1. trigonal CaIrTeO6 (space group P-31c): DFT (r2SCAN) stiffness matrix element C11 259 GPa, stiffness matrix element C12 126 GPa, stiffness matrix element C13 65.6 GPa, stiffness matrix element C33 111 GPa, stiffness matrix element C44 48.9 GPa, stiffness matrix element C15 9.7 GPa
2. MoPt5 (space group Cmmm): DFT (r2SCAN) stiffness matrix element C11 370 GPa, stiffness matrix element C12 225 GPa, stiffness matrix element C13 219 GPa, stiffness matrix element C22 367 GPa, stiffness matrix element C23 224 GPa, stiffness matrix element C33 364 GPa